Calculated properties

Crystal, Symmetry, Theory, Remark, Result
LaTeO, No. 64, MACE-MPA-0 (machine-learned potential), -, cell volume V 559.8 Å³; number of atoms in the cell 24
In3GaN4, No. 221, DFT (r2SCAN), -, cell volume V (8 atoms) 95.95 Å³
Ga4Al2N3As3, No. 115, PET-OMat-S (machine-learned potential), -, cell volume V 200.9 Å³; number of atoms in the cell 12
TiNb, R-3m, DFT-PBEsol, -, cell volume V (hexagonal axes) 404.7 Å³; number of formula units Z 12
Fe6ZnGe, P4/mmm, DFT-PBEsol, -, cell volume V 92.55 Å³; number of atoms in the cell 8
tetragonal V5Si3, -, r²SCAN0, -, cell volume V (Z = 4) 400.0 Å³
BaAgZn2, R-3m, DFT (r2SCAN), -, "cell volume V (hexagonal axes, 12 atoms) 307.9 Å³"
Ba2SrH3O3Br3, No. 146, BEEF-vdW, -, cell volume V (hexagonal axes) 816.0 Å³; number of atoms in the cell 36
SrCu3Zn2, No. 191, SevenNet-0 (machine-learned potential), -, cell volume V 104.5 Å³; number of atoms in the cell 6
Y3AuZn2, No. 123, DFT-PBEsol, -, cell volume V (Z = 1) 131.7 Å³; volume per atom 21.94 Å³
ZnWO4, No. 12, DFT (r2SCAN), -, cell volume V (24 atoms) 307.7 Å³; volume per atom 12.82 Å³
Sc2GeO4, Fd-3m, SevenNet-0 (machine-learned potential), -, cell volume V 765.0 Å³; number of atoms in the cell 56
NaCl-type SnSe, -, DFT (LDA), -, cell volume V 204.2 Å³; number of atoms in the cell 8; volume per atom 25.53 Å³
Ir2Al3, I4/mmm, hybrid DFT (HSE06), -, cell volume V 138.1 Å³; number of formula units Z 2
α-As2Te3, -, SevenNet-l3i5+D3(BJ) (machine-learned potential), -, cell volume V 549.5 Å³; number of atoms in the cell 20; volume per atom 27.47 Å³
Fr4Br3I, No. 65, LC-ωPBE, -, cell volume V 871.6 Å³; number of formula units Z 2; volume per atom 54.48 Å³
RbKAuAs, No. 40, MACE-MPA-0 (machine-learned potential), -, cell volume V 518.2 Å³; number of atoms in the cell 16
SrAl2TiO6, No. 121, rigid-ion Morse (force field), doubtful: it relaxed to a cell whose proportions differ from the given one's by over 8%, cell volume V (Z = 2) 211.0 Å³
CeCu2Si2, No. 139, PET-OMat-S (machine-learned potential), -, cell volume V (10 atoms) 163.3 Å³; volume per atom 16.33 Å³
BS, No. 42, HSE06+D3, -, cell volume V (16 atoms) 218.7 Å³; volume per atom 13.67 Å³
Ta4SnC2As, P-6m2, SOGGA, -, cell volume V (Z = 1) 116.6 Å³
Rh2Fe3, No. 139, PET-OMat-S (machine-learned potential), -, cell volume V (10 atoms) 131.9 Å³
TiRuGe, No. 129, DFT (r2SCAN), -, cell volume V 96.70 Å³; number of formula units Z 2; volume per atom 16.12 Å³
C28H10F8Se4, No. 14, rVV10, -, cell volume V (Z = 2) 1168 Å³
PbTiTeO6, No. 188, mBEEF, -, cell volume V (Z = 2) 256.4 Å³
NaTcO3, Pm-3m, DFT-PBEsol, -, cell volume V (Z = 1) 55.55 Å³
ZrSiN2O, No. 9, DFT-PBEsol, -, cell volume V (20 atoms) 306.9 Å³
ScVRu2, Fm-3m, DFT (r2SCAN), -, cell volume V 233.6 Å³; number of atoms in the cell 16
MoP2, No. 36, hybrid DFT (HSE06), -, cell volume V (Z = 4) 172.7 Å³; volume per atom 14.39 Å³
Cd2Hg2ZnSe5, No. 119, hybrid DFT (HSE06), -, cell volume V 559.5 Å³; number of atoms in the cell 20
Pb3Sn2ZnSe6, No. 99, DFT (r2SCAN), -, cell volume V (Z = 1) 330.6 Å³; volume per atom 27.55 Å³
Al7GaP2As6, Imm2, DFT-PBEsol, -, cell volume V (32 atoms) 712.0 Å³; volume per atom 22.25 Å³